formula; symmetry; system; measured; functional; remark; result
Y4AsTe2S; P2/m, monoclinic; -; -; r2SCAN+rVV10; -; "volume-normalised absorption cross-section of a small spherical particle in water over 400–700 nm 20 μm²/μm³; volume-normalised absorption cross-section of a small spherical particle in water over 700–1350 nm 13 μm²/μm³"
Mg2HgSe3; Cc; Li on Hg's site; -; r2SCAN+rVV10, against HSE06's band edges; -; "EA − EV 0.48 eV; ionization energy of the deepest defect level, measured from the nearer band edge 0.48 eV; peak emission energy Eem of the defect 0.96 eV; classical barrier for nonradiative carrier capture 0.31 eV"
rhodium platinum germanide Rh3PtGe2; Pmc2_1, orthorhombic; -; -; r2SCAN; -; V/N 14.2 Å³/atom
barium manganese bromide BaMnBr5; C2/c, monoclinic; -; -; HSE06; -; max abs(m) in Mn atomic spheres 3.94 Bohr magnetons
La3Pd2CuAl3 intermetallic; P-62m, hexagonal; -; -; r2SCAN; -; "La 5d PDOS at EF (states/eV/La atom) 0.66; La 4f PDOS at EF (states/eV/La atom) 0.10; Pd 4d PDOS at EF (states/eV/Pd atom) 0.15; Cu 3d PDOS at EF (states/eV/Cu atom) 0.10; Al 3p PDOS at EF (states/eV/Al atom) 0.52"
Zr2Ni3As3; Pnma; -; -; r2SCAN; -; "Zr 4d orbital occupancy per atom 3.2; DOS-weighted average of E − EF over occupied Zr 4d states -3.01 eV; Ni 3d orbital occupancy per atom 8.9; DOS-weighted average of E − EF over occupied Ni 3d states -2.24 eV; As 4s orbital occupancy per atom 1.5; DOS-weighted average of E − EF over occupied As 4s states -12.37 eV"
YbCu3Fe4O12; Im-3; -; -; r2SCAN+U; -; "Cu–O nearest-neighbor distance 1.86 Å; Fe–O nearest-neighbor distance 1.99 Å; Yb–O nearest-neighbor distance 2.57 Å"
CaGaSn intermetallic; P6_3/mmc, hexagonal; -; -; PBEsol + spin-orbit coupling; -; "unscreened plasma frequency 2.0 eV; Fermi-surface rms of the electron group velocity 0.51 ×10⁶ m/s; logarithmic moment ωln of the Eliashberg function 12 meV; coupling-weighted RMS phonon energy 16 meV; product λ⟨ω²⟩ of electron-phonon coupling strength and mean-square phonon energy 35 meV²; median phonon energy weighted by α²F(ω)/ω 14 meV"
SrSb2F12; P-1, triclinic; interstitial fluorine; -; r2SCAN+rVV10 with HSE06 band edges; -; "zero-phonon transition energy for electron capture by the q = 0 defect 3.16 eV; lattice relaxation energy for electron capture by the 0 charge state 2.29 eV; average phonon energy ⟨ħω⟩ for electron trapping at a defect of charge 0 57 meV; lower bound on the Huang–Rhys factor S for electron capture in charge state 0 39.9; classical barrier for nonradiative electron capture in the 0 charge state 0.08 eV"
barium rhodium boride Ba2Rh5B4; Fmmm, orthorhombic; -; -; r2SCAN; -; resistivity–mean free path product along the worst axis 24.3 ×10⁻¹⁶ Ω m²
magnesium cobalt hydride (Mg2CoH5); I4mm, tetragonal; -; Mg2CoH5 (P4/nmm): band gap = 2.0 eV (empty Mg p-states to valence band edge, X-ray absorption and emission); HSE06; -; "computed min. direct gap 2.65 eV; computed E_gap with SO coupling 1.03 eV"
TaMnFe4 intermetallic; F-43m, cubic; -; -; r2SCAN; -; net magnetization 1.98 Bohr magnetons per atom
Y4CoAu3 intermetallic; P4/mmm, tetragonal; -; -; r2SCAN; -; "Re(ε) at 633 nm -2.0; ε″(633 nm) 8.0"
Cr5O2(PO4)2; P-1, triclinic; -; -; r2SCAN+U; -; splitting between the top valence band and the next same-spin band 0.00 eV
molybdenum ruthenium silicide MoRu3Si4; R3, rhombohedral; -; -; SevenNet-l3i5 (machine-learned potential); -; V/N 13.6 Å³/atom
hafnium titanium telluride HfTi2Te6; P-31m, trigonal; -3% biaxial strain in the (0001) plane; -; r2SCAN+D3(BJ); -; "cell parameter a 6.469 Å; lattice parameter c 6.794 Å; volumetric mass density 7.013 g/cm³; mean nearest-neighbour distance 2.770 Å; minimum first-shell coordination distance d_min of Hf 2.827 Å; maximum distance from Hf to its first-shell neighbors 2.827 Å"
SrCu2Sn2 intermetallic; C2/m, monoclinic; +2% uniaxial strain along [001], other dimensions held; -; PET-MAD-S 1.6 (machine-learned potential); -; "ΔE vs. the undeformed cell 3.270 meV atom⁻¹; uniaxial stress (tension positive) 2.275 GPa"
WP4O12; C2/c, monoclinic; -; -; r2SCAN+U; -; average spin moment ms per W site including the moments it induces 2 Bohr magnetons
potassium nickel hydride K3NiH5; P4/mbm, tetragonal; -; -; r2SCAN shifted to the HSE06 gap; -; "long-wavelength limit of the optical refractive index n∞ 1.68; high-frequency dielectric constant 2.82; n(589 nm) 1.72; zero-frequency electronic birefringence Δn(0) 0.004; birefringence at 589 nm 0.007; Abbe number Vd 20"
bismuth telluride Bi4Te3; R-3m, rhombohedral; -; -; r2SCAN+rVV10; metallic, and in good metals electrons carry most of the heat; "ratio of bulk modulus to shear modulus 1.75; longitudinal speed of sound 2.64 km s⁻¹; transverse sound velocity 1.51 km s⁻¹; average sound velocity 1.67 km s⁻¹; Debye temperature 152 K; minimum lattice thermal conductivity 0.29 W/(m·K)"
magnesium indium selenide Mg3In2Se6; R3, rhombohedral; -; -; r2SCAN+rVV10 and r2SCAN; -; C15 -0.1 GPa
Y2RuIn8 intermetallic; P4/mmm, tetragonal; -; -; r2SCAN; -; "unscreened Drude ħω_p 4.33 eV; lowest principal unscreened plasma frequency 3.56 eV; lowest plasmon frequency 12.38 eV; localized surface plasmon resonance quality factor −ε1/ε2 at 633 nm 0.20; absorptance averaged over the solar spectrum in the opaque limit 36 %; VLT (10 nm film) 17 %"
dichromium nitride (Cr2N); P-31m, trigonal; -; -; vdW-DF3-opt2; -; spin contribution to the Cr magnetic moment 0.00 Bohr magnetons
calcium tin phosphide Ca2SnP; Cmcm, orthorhombic; -; -; r2SCAN+rVV10; -; formation enthalpy -0.95 eV per atom
calcium magnesium platinum silicide Ca2MgPt4Si3; P-4m2, tetragonal; -; -; r2SCAN; -; "hyperbolic bandwidth 0.00 eV; average imaginary part of the interband relative permittivity (800–2500 nm) 40"
TiAl2; Cmmm; -; -; r2SCAN; -; "average QTAIM charge of Ti 0.86 e; average QTAIM charge of Al -0.43 e"
CaHfPd6 intermetallic; P4/mmm, tetragonal; -; -; r2SCAN; -; N(EF) with SOC 0.42 per eV per atom
Cs2GeP4O13; P-1; -; -; r2SCAN; -; "high-frequency dielectric constant 2.49; ε_ion 3.62; optical refractive index 1.58; optical birefringence 0.026; below-gap reflectance 0.050; optical polarizability 24.5 Å³ per formula unit"
Ag4ZnPd3O8; C2/m; -; -; r2SCAN; metallic, and in good metals electrons carry most of the heat; "longitudinal speed of sound 4.72 km s⁻¹; transverse sound velocity 1.83 km s⁻¹; average sound velocity 2.07 km s⁻¹; Debye temperature 262 K; minimum lattice thermal conductivity 0.84 W/(m·K)"
ZrAsO4; Cm, monoclinic; valence-band holes; -; r2SCAN + spin-orbit coupling; -; "maximum power factor per unit relaxation time (PF/τ) at 300 K 13 ×10¹⁰ W/(m K² s); maximum power factor per unit relaxation time (PF/τ) at 600 K 17 ×10¹⁰ W/(m K² s); maximum power factor per unit relaxation time (PF/τ) at 900 K 18 ×10¹⁰ W/(m K² s)"
K2NiF4-type strontium orthostannate; I4/mmm, tetragonal; -; -; r2SCAN; -; "percentage lattice strain Δa/a at 1% volume dilatation 0.36; % change in c per 1% change in cell volume 0.27"
PtCoO2(0001)/Ag2GeO3(001) junction; -; -; -; r2SCAN+rVV10; -; "smallest cross-interface atomic separation 1.99 Å; potential step due to the interface dipole -0.30 eV"